DFT results

When BaMgSb [I4/mmm] is calculated with r2SCAN meta-GGA, the ρ is 4.760 g cm⁻³, the average nearest-neighbor distance is 3.252 Å, the lattice parameter along the a axis is 4.734 Å, the unit-cell parameter c is 17.64 Å and the mean Ba-site bond distance (CN = 9) is 3.642 Å.

We ran r2SCAN meta-GGA on Bi2RuAlO6 [R-3] and found that its ρ is 9.134 g cm⁻³, its average nearest-neighbor distance is 2.024 Å, its lattice parameter along the a axis is 5.608 Å, its unit-cell parameter c is 12.86 Å and its avg. distance from Bi to its 9 NNs is 2.606 Å.

We ran r²SCAN+rVV10 on Ti–Ta–Te–O glass (16.3 at.% Ti, 7.7 at.% Ta, 8 at.% Te and 67.9 at.% O) (remark: a learned potential made the glass) and found that its mass density is 5.51 g cm⁻³.

When amorphous Fe68P18Al7B7 is calculated with r2SCAN meta-GGA (remark: a learned potential made the glass), the mass density is 6.654 g cm⁻³, the mean coordination number ⟨r⟩ is 11.935, the avg. bond length is 2.528 Å and the E_form is -0.114 eV/atom.

We ran r2SCAN meta-GGA on LaScZn4 [P6/mmm] and found that its ρ is 6.12 g cm⁻³, its formation energy ΔE_cp relative to the most competing phases is -14 meV/atom, its cohesive energy of the solid is 2.72 eV/atom and its DOS at E_F is 0.61 per eV per atom.

We ran a learned potential on amorphous Mg55Si38Ti7 oxide and found that its mass density is 2.800 g cm⁻³, its atomic number density ρ_0 is 81.655 atoms/nm³ and its mean cationic coordination number is 4.568.

We ran HSE06+D3 on DySbTe3 [R3m] and found that its ρ is 7.18 g cm⁻³ and its formation energy ΔE_cp relative to the most competing phases is 64 meV/atom.

Experimentally, CaO2 (I4/mmm) has a density of 3.23 g/cm³. When CaO2 [C2/c] is calculated with r2SCAN meta-GGA, the ρ is 3.15 g cm⁻³, the formation energy ΔE_cp relative to the most competing phases is -2 meV/atom and the cohesive energy of the solid is 4.75 eV/atom.

When In2MnSeTe3 [Pmm2] is calculated with r²SCAN+rVV10, the ρ is 5.33 g cm⁻³, the formation energy ΔE_cp relative to the most competing phases is 72 meV/atom and the cohesive energy of the solid is 3.20 eV/atom.

We ran r2SCAN meta-GGA on Au2CaMo4 [R-3m] and found that its ρ is 10.40 g cm⁻³, its formation energy ΔE_cp relative to the most competing phases is 64 meV/atom, its cohesive energy of the solid is 4.76 eV/atom and its DOS at E_F is 0.50 per eV per atom.

When quadruple perovskite Cu3LaO12Ru4 is calculated with r2SCAN meta-GGA, the ρ is 7.37 g cm⁻³, the formation energy ΔE_cp relative to the most competing phases is 9 meV/atom, the cohesive energy of the solid is 5.12 eV/atom and the DOS at E_F is 0.36 per eV per atom.

When Li4PdYb [F-43m] is calculated with r2SCAN meta-GGA, the ρ is 4.726 g cm⁻³, the average nearest-neighbor distance is 2.786 Å, the lattice parameter along the a axis is 7.558 Å and the mean Li-site bond distance (CN = 6) is 2.672 Å.

When BaCo4N2 [Immm] is calculated with r2SCAN meta-GGA, the ρ is 4.88 g cm⁻³, the formation energy ΔE_cp relative to the most competing phases is 277 meV/atom, the cohesive energy of the solid is 4.37 eV/atom and the DOS at E_F is 0.08 per eV per atom.

We ran r²SCAN+rVV10 on amorphous Sb19Ge18Se45Te18 (remark: a learned potential made the glass) and found that its mass density is 4.97 g cm⁻³.

As measured, INZr (FeOCl type, Pmmn) has a density of 5.31 g/cm³ (X-ray density, X-ray powder diffraction). When beta-INZr is calculated with r²SCAN+rVV10, the ρ is 6.10 g cm⁻³, the formation energy ΔE_cp relative to the most competing phases is 13 meV/atom and the cohesive energy of the solid is 5.73 eV/atom.

When Gd3O12Y5 [P1] is calculated with r2SCAN meta-GGA, the ρ is 6.04 g cm⁻³, the formation energy ΔE_cp relative to the most competing phases is 1 meV/atom and the cohesive energy of the solid is 7.15 eV/atom.

When CuO3Si [Pbcn] is calculated with r²SCAN+U, the ρ is 4.17 g cm⁻³ and the formation energy ΔE_cp relative to the most competing phases is 51 meV/atom.

We ran r²SCAN+rVV10 on NiC [P-3m1] and found that its ρ is 5.82 g cm⁻³, its formation energy ΔE_cp relative to the most competing phases is 174 meV/atom, its cohesive energy of the solid is 6.14 eV/atom and its DOS at E_F is 0.54 per eV per atom.

We ran r2SCAN meta-GGA on N28Ti27 [P-3m1] and found that its ρ is 5.36 g cm⁻³, its formation energy ΔE_cp relative to the most competing phases is 35 meV/atom, its cohesive energy of the solid is 6.62 eV/atom and its DOS at E_F is 0.41 per eV per atom.

We ran r2SCAN meta-GGA on Mn6Ni4PdPt3 [P1] (remark: not the ground state) and found that its ρ is 10.81 g cm⁻³, its average nearest-neighbor distance is 2.549 Å, its lattice parameter along the a axis is 4.759 Å, its lattice parameter b is 6.919 Å, its unit-cell parameter c is 6.921 Å and its mean Mn-site bond distance (CN = 12) is 2.727 Å.

We ran r2SCAN meta-GGA on BaCd2Zn4 [I4/mmm] and found that its ρ is 7.15 g cm⁻³, its formation energy ΔE_cp relative to the most competing phases is 134 meV/atom, its cohesive energy of the solid is 1.57 eV/atom and its DOS at E_F is 0.25 per eV per atom.

When IrPt6Si4Zn [P-43m] is calculated with OFR2, the ρ is 13.99 g cm⁻³ and the DOS at E_F is 0.28 per eV per atom.

We ran r2SCAN meta-GGA on IrRhW2 [Pmm2] and found that its ρ is 18.67 g cm⁻³, its formation energy ΔE_cp relative to the most competing phases is 24 meV/atom, its cohesive energy of the solid is 7.35 eV/atom and its DOS at E_F is 0.64 per eV per atom.

When Si–B–O–N glass (37.3 at.% Si, 3.7 at.% B, 17.1 at.% O and 41.9 at.% N) is calculated with r²SCAN+rVV10 (remark: a learned potential made the glass), the mass density is 2.857 g cm⁻³, the elastic modulus is 204.392 GPa, the mean cationic coordination number ⟨CN⟩ is 3.930, the avg. bond length is 1.698 Å and the E_form is -1.505 eV/atom.

When MgNiZrO4 [P2/c] is calculated with r²SCAN+U, the ρ is 5.03 g cm⁻³ and the formation energy ΔE_cp relative to the most competing phases is 121 meV/atom.

When Al2N4SiZn [Pmn2_1] is calculated with r2SCAN meta-GGA, the ρ is 4.08 g cm⁻³, the formation energy ΔE_cp relative to the most competing phases is -6 meV/atom and the cohesive energy of the solid is 5.36 eV/atom.

When amorphous B51Zr25Y24 oxide is calculated with r²SCAN+rVV10 (remark: a learned potential made the glass), the mass density is 4.103 g cm⁻³, the elastic modulus is 92.529 GPa, the mean cationic coordination number ⟨CN⟩ is 4.982, the avg. bond length is 1.968 Å and the E_form is -3.196 eV/atom.

When BeCd3N2O [P4/mmm] is calculated with r2SCAN meta-GGA, the ρ is 7.109 g cm⁻³, the average nearest-neighbor distance is 1.978 Å, the lattice parameter along the a axis is 3.375 Å, the unit-cell parameter c is 8.001 Å and the mean distance between the Cd site and its first-shell neighbors is 2.385 Å.

We ran r2SCAN meta-GGA on BaO3Zn2 [Immm] and found that its ρ is 6.59 g cm⁻³, its formation energy ΔE_cp relative to the most competing phases is 23 meV/atom and its cohesive energy of the solid is 4.28 eV/atom.

We ran r2SCAN meta-GGA on Co10SnB3 [Fm-3m] and found that its ρ is 8.59 g cm⁻³.

We ran r²SCAN+rVV10 on PbFCl-type FIPb and found that its ρ is 7.43 g cm⁻³, its formation energy ΔE_cp relative to the most competing phases is -15 meV/atom and its cohesive energy of the solid is 3.50 eV/atom.

We ran rev-vdW-DF2 on TiMoS4 [P-3m1] and found that its ρ is 4.15 g cm⁻³, its formation energy ΔE_cp relative to the most competing phases is 27 meV/atom and its DOS at E_F is 0.14 per eV per atom.